Computed values

Ga2GeV12S24 (Imm2)
functional: r2SCAN shifted to the HSE06 gap
n∞: 3.33
clamped-ion dielectric permittivity ε(∞): 11.1
n(589 nm): 3.75
birefringence Δn at long wavelengths: 0.045
birefringence value (Δn) at λ = 589 nm: 0.493
direct absorption onset at α = 1 μm⁻¹: 1.28 eV

Bi3FeCr2O12 (C2/c)
functional: r2SCAN+U shifted to the HSE06 gap
n∞: 2.43
clamped-ion dielectric permittivity ε(∞): 5.92
n(589 nm): 2.63
birefringence Δn at long wavelengths: 0.120
birefringence value (Δn) at λ = 589 nm: 0.189
V-number: 7.4

CsNaMgO2 (#15)
functional: r2SCAN shifted to the HSE06 gap
n∞: 1.75
clamped-ion dielectric permittivity ε(∞): 3.07
n(589 nm): 1.78
birefringence Δn at long wavelengths: 0.028
birefringence value (Δn) at λ = 589 nm: 0.031
V-number: 33

Ba2InWO6 (#139)
functional: r2SCAN+U shifted to the HSE06 gap
n∞: 2.15
clamped-ion dielectric permittivity ε(∞): 4.63
n(589 nm): 2.22
birefringence Δn at long wavelengths: 0.045
birefringence value (Δn) at λ = 589 nm: 0.034
direct absorption onset at α = 1 μm⁻¹: 2.92 eV

Cs2K2IrO6 (#12)
functional: r2SCAN shifted to the HSE06 gap
n∞: 2.43
clamped-ion dielectric permittivity ε(∞): 5.92
n(589 nm): 2.06
birefringence Δn at long wavelengths: 0.384
birefringence value (Δn) at λ = 589 nm: 0.742
direct absorption onset at α = 1 μm⁻¹: 1.43 eV

TlMnTiCl6 (Cc)
functional: r2SCAN+U+rVV10 shifted to the HSE06 gap
n∞: 1.85
clamped-ion dielectric permittivity ε(∞): 3.44
n(589 nm): 1.91
birefringence Δn at long wavelengths: 0.015
birefringence value (Δn) at λ = 589 nm: 0.019
direct absorption onset at α = 1 μm⁻¹: 2.81 eV

Np(HF2)F4 (#12)
functional: r2SCAN+rVV10 shifted to the HSE06 gap
n∞: 1.58
clamped-ion dielectric permittivity ε(∞): 2.49
n(589 nm): 1.59
birefringence Δn at long wavelengths: 0.112
birefringence value (Δn) at λ = 589 nm: 0.118
V-number: 54

Ca2NF (#141)
functional: r2SCAN shifted to the HSE06 gap
n∞: 2.02
clamped-ion dielectric permittivity ε(∞): 4.08
n(589 nm): 2.12
birefringence Δn at long wavelengths: 0.096
birefringence value (Δn) at λ = 589 nm: 0.125
V-number: 13

CsUO3F (P21/m)
functional: r2SCAN shifted to the HSE06 gap
n∞: 1.83
clamped-ion dielectric permittivity ε(∞): 3.34
n(589 nm): 1.88
birefringence Δn at long wavelengths: 0.125
birefringence value (Δn) at λ = 589 nm: 0.113
V-number: 23

Ca2ZnZrS5 (#36)
functional: r2SCAN shifted to the HSE06 gap
n∞: 2.52
clamped-ion dielectric permittivity ε(∞): 6.33
n(589 nm): 2.79
birefringence Δn at long wavelengths: 0.098
birefringence value (Δn) at λ = 589 nm: 0.148
direct absorption onset at α = 1 μm⁻¹: 2.16 eV

Ca(N2H4)2(BH4)2 (C2/m)
functional: r2SCAN+rVV10 shifted to the HSE06 gap
n∞: 1.61
clamped-ion dielectric permittivity ε(∞): 2.60
n(589 nm): 1.63
birefringence Δn at long wavelengths: 0.043
birefringence value (Δn) at λ = 589 nm: 0.044
V-number: 54

C7H7N3OS (P-1)
functional: r2SCAN+rVV10 shifted to the HSE06 gap
n∞: 1.85
clamped-ion dielectric permittivity ε(∞): 3.41
n(589 nm): 1.91
birefringence Δn at long wavelengths: 0.498
birefringence value (Δn) at λ = 589 nm: 0.570
V-number: 17